First-principles data

We ran N12 on Ag2Zr2Zn in I4/mmm and found that its volume of the conventional unit cell is 184.6 Å³ and its number of formula units Z is 2.
When In2GeS in R-3m is calculated with r2SCAN+SOC, the volume of the conventional unit cell (hexagonal axes) is 269.9 Å³ and the number of atoms in the cell is 12.